Simulation summary

Within HSE06 hybrid DFT, orthorhombic BiInS$_{3}$(103) surface (Pnma, orthorhombic) (outermost layer BiS, subsurface S, 3 S, InS and BiIn, from the bulk band edges) is found to have an E$_{vac}$ − E$_{CBM}$ of 3.65 eV. Valence-band holes in cubic CuF$_{6}$Sb (Fm$\bar{3}$m, cubic) was studied in r²SCAN with spin–orbit coupling (remark: The undoped crystal's own electrons and holes change the coefficient by 10 μV/K or more up to 10²¹ per cm³ at 300 K, up to 10²¹ at 600 K and up to 10²¹ at 900 K, and the second set's often at heavier doping and lower temperature too. Those values, of which some even have their sign reversed, hang on the overlap, and on giving electrons and holes the same relaxation time. r2SCAN can close a real gap. HSE06 gives these bands a gap of 0.42 eV), where its S (300 K, doping 1e+18 cm⁻³) equals -14 μV K⁻¹, its S (300 K, doping 1e+19 cm⁻³) equals -13 μV K⁻¹, its S (300 K, doping 1e+20 cm⁻³) equals -4 μV K⁻¹ and its S (300 K, doping 1e+21 cm⁻³) equals 67 μV K⁻¹. tetragonal AcAgGe$_{2}$Li (I$\bar{4}$m2, tetragonal) was studied in r2SCAN meta-GGA, where its L* equals 70, its redness (a*) equals 1, its yellowness (b*) equals -1 and its chroma C* equals 1. C14H11NO3S (P-1) was studied in r²SCAN+rVV10, where its average electron effective mass equals 8.10 m0. tetragonal NiPdSn$_{2}$Sr (I$\bar{4}$m2, tetragonal) was studied in r2SCAN meta-GGA, where its electron occupation of the 3d subshell per nickel atom equals 9.0, its centroid of the occupied Ni 3d PDOS (E$_{F}$ = 0) equals -1.53 eV, its electron occupation of the 4d subshell per palladium atom equals 9.4, its centroid of the occupied Pd 4d PDOS (E$_{F}$ = 0) equals -3.39 eV, its electron occupation of the 5s subshell per tin atom equals 1.5 and its centroid of the occupied Sn 5s PDOS (E$_{F}$ = 0) equals -7.61 eV. pyrite-type CuS$_{2}$ was studied in r2SCAN meta-GGA, where its zz component of the Cu electric-field-gradient tensor in its principal axis system equals 0.33 ×10²¹ V/m², its EFG asymmetry parameter η at the Cu site equals 0.00, its Cu NQCC (absolute value) equals 1.75 MHz, its highest ν$_{NQR}$(Cu) equals 0.877 MHz, its zz component of the S electric-field-gradient tensor in its principal axis system equals 17.8 ×10²¹ V/m² and its EFG asymmetry parameter η at the S site equals 0.00. An Au$_\text{Ru}$ center in CsCl-type RuSi (Pm$\bar{3}$m, cubic) (1 in 16) was studied in r2SCAN meta-GGA, where its lattice parameter a equals 2.932 angstrom, its average bond length at the dopant site (8 nearest neighbors) equals 2.616 angstrom and its volume change per atom equals 1.892 %. cubic CNi$_{6}$Sc$_{2}$ (Fm$\bar{3}$m, cubic) was studied in r2SCAN meta-GGA, where its electron occupation of the 3d subshell per scandium atom equals 1.9, its centroid of the occupied Sc 3d PDOS (E$_{F}$ = 0) equals -3.01 eV, its electron occupation of the 3d subshell per nickel atom equals 8.8, its centroid of the occupied Ni 3d PDOS (E$_{F}$ = 0) equals -2.38 eV, its electron occupation of the 2p subshell per carbon atom equals 3.6 and its centroid of the occupied C 2p PDOS (E$_{F}$ = 0) equals -5.87 eV. tetragonal AlBa$_{4}$Zn$_{4}$ (P4$_{2}$/n, tetragonal) was studied in r2SCAN meta-GGA, where its electron occupation of the 5p subshell per barium atom equals 6.0, its centroid of the occupied Ba 5p PDOS (E$_{F}$ = 0) equals -14.27 eV, its electron occupation of the 3d subshell per zinc atom equals 10, its centroid of the occupied Zn 3d PDOS (E$_{F}$ = 0) equals -7.32 eV, its electron occupation of the 3p subshell per aluminum atom equals 3.6 and its centroid of the occupied Al 3p PDOS (E$_{F}$ = 0) equals -1.95 eV. rhombohedral F$_{12}$Fr$_{2}$Ga$_{3}$K (R$\bar{3}$m, rhombohedral) was studied in HSE06 hybrid DFT, where its theoretical min. direct gap equals 7.91 eV, its bandgap calculated with spin–orbit coupling (SOC) equals 7.65 eV and its theoretical minimum direct band gap with spin-orbit coupling equals 7.69 eV. orthorhombic Ga$_{2}$GeO$_{4}$ (Ama2, orthorhombic) was studied in DFT-LDA (remark: doubtful: it includes the strain energy of another functional's geometry), where its ΔH$_{f}$ equals -1.79 eV atom⁻¹. monoclinic Al$_{6}$Ti(100) surface (C2/m, monoclinic) (9.5 Å film) was studied in HSEsol, where its near-Fermi-level density of states (DOS, window half-width ≈ 0.2 eV) equals 0.430 states/eV per atom. Electrons as charge carriers in orthorhombic AlB$_{14}$Li (Imma, orthorhombic) was studied in r²SCAN with spin–orbit coupling, where its S (300 K, doping 1e+18 cm⁻³) equals -456 μV K⁻¹, its S (300 K, doping 1e+19 cm⁻³) equals -261 μV K⁻¹, its S (300 K, doping 1e+20 cm⁻³) equals -97 μV K⁻¹ and its S (300 K, doping 1e+21 cm⁻³) equals -23 μV K⁻¹. tetragonal Au$_{2}$NiZn (P4mm, tetragonal) was studied in r2SCAN meta-GGA, where its Im ε$_{inter}$ at ħω = 0.5 eV equals 90, its Im ε$_{inter}$ at ħω = 0.75 eV equals 33, its Im ε$_{inter}$ at ħω = 1 eV equals 23, its Im ε$_{inter}$ at ħω = 1.25 eV equals 18, its Im ε$_{inter}$ at ħω = 1.5 eV equals 15 and its Im ε$_{inter}$ at ħω = 2 eV equals 14. PbGeO4 (I41md) was studied in PBE0, where its theoretical band gap equals 2.12 eV. Within r2SCAN meta-GGA, rhombohedral MgZn$_{3}$ (R$\bar{3}$m, rhombohedral) is found to have a shear modulus μ of 36.5 GPa, a Young's modulus of 94.7 GPa, a lateral contraction ratio ν of 0.30, a mass per unit volume of 5.75 g/cm^3, a bulk modulus (K) of 77.8 GPa and a universal anisotropy factor A$_{U}$ of 0.61. monoclinic CoPd$_{8}$Zn$_{2}$ (C2/m, monoclinic) was studied in r2SCAN meta-GGA, where its magnetization equals 0.24 T and its DOS spin polarization at E$_{F}$ equals -56 %. Within r²SCAN+rVV10, CuAuIn2Te4 (I-42m) is found to have an average on-site force constant of Cu of 69 N/m, an average on-site force constant of Au of 49 N/m, an average on-site force constant of In of 109 N/m and an average on-site force constant of Te of 119 N/m. Within HSE06+D3(BJ), monoclinic AsAuCO (P2$_{1}$/m, monoclinic) (on the lattice of AgAsCO) is found to have a theoretical band gap of 1.43 eV. Within r2SCAN meta-GGA, rhombohedral Ba$_{3}$Mg$_{2}$Sr$_{2}$ (R$\bar{3}$m, rhombohedral) is found to have a bulk modulus B$_{0}$ of 13 GPa. Within r²SCAN+U, monoclinic F$_{5}$NaU (P2$_{1}$/c, monoclinic) is found to have a zz component of the Na electric-field-gradient tensor in its principal axis system of 1.24 ×10²¹ V/m², an EFG asymmetry parameter η at the Na site of 0.40, a Na NQCC (absolute value) of 3.12 MHz and a highest ν$_{NQR}$(Na) of 1.60 MHz. The H$_\text{i}$–V$_\text{O}$ complex in anatase O$_{2}$Ti was studied in HSE06 hybrid DFT (remark: shallow levels aren't counted), where its q$_{max}$ (most positive stable charge) equals 3 e. Ho on Ba's site in BaZrN2 (P4/nmm) (in the growth that favours it most) was studied in r²SCAN with HSE06 band edges (remark: further charges may be stable), where its charge-state 0 formation energy (E$_{F}$ at the VB maximum) equals 1.71 eV. Within r²SCAN shifted to the HSE06 gap, monoclinic Ba$_{2}$F$_{6}$Zn (P2$_{1}$/c, monoclinic) is found to have a long-wavelength refractive index of 1.50, a high-frequency dielectric constant ε$_{∞}$ of 2.25, a refractive index at 589 nm of 1.51, a zero-frequency electronic birefringence Δn(0) of 0.018, a Δn(589 nm) of 0.019 and an Abbe number V$_{d}$ of 93.